{"compound": "Zn5Se2Te3", "space_group": "I-4m2", "method": "PET-OMAD-S (machine-learned potential)", "bulk modulus [GPa]": 54}
{"compound": "Ba2OIF", "space_group": "Cmme", "method": "r2SCAN+rVV10", "energy above hull [meV/atom]": 0.0, "cohesive energy [eV/atom]": 5.06, "density [g/cm³]": 5.19, "formation energy with spin-orbit coupling [eV/atom]": -3.130}
{"compound": "NaBaZr2F11", "space_group": "I41/a", "method": "r²SCAN", "nearest neighbours (Zr–F) [Å]": 2.02, "nearest neighbours (Na–F) [Å]": 2.24, "nearest neighbours (Ba–F) [Å]": 2.67}
{"compound": "hexagonal MgTe (10-10) covered by tetragonal TiSb2 (110)", "method": "r2SCAN+rVV10 with HSE06 band edges", "remark": "this method failed a lab check: a barrier's change between two metals on one substrate", "electron barrier [eV]": 1.58, "hole barrier [eV]": 1.53}